{"formula": "TaMoN", "sg": "P4/nmm", "xc": "optB86b-vdW", "magnetic moment per atom [μ_B/atom]": 0.00}
{"formula": "YFe(BO3)2", "sg": "R-3", "xc": "r2SCAN+U", "magnetic moment per atom [μ_B/atom]": 0.00}
{"formula": "Sn₃SiO₈", "sg": "Cmmm", "xc": "HSE06", "magnetic moment per atom [μ_B/atom]": 0.00}
{"formula": "Mg₂NCl", "sg": "I4̄2d", "xc": "r2SCAN", "magnetic moment per atom [μ_B/atom]": 0.00}
{"formula": "CsSb(PO₄)₂", "sg": "P3̄", "xc": "r2SCAN", "magnetic moment per atom [μ_B/atom]": 0.00}
{"formula": "CsLuSnS₄", "sg": "R3̄", "xc": "r2SCAN+rVV10", "magnetic moment per atom [μ_B/atom]": 0.00}
{"formula": "Sr₂CrTiO₆", "sg": "P4/mbm", "xc": "r2SCAN", "magnetic moment per atom [μ_B/atom]": 0.00}
{"formula": "Ni3O4", "sg": "Fd-3m", "xc": "PBE", "magnetic moment per atom [μ_B/atom]": 0.00}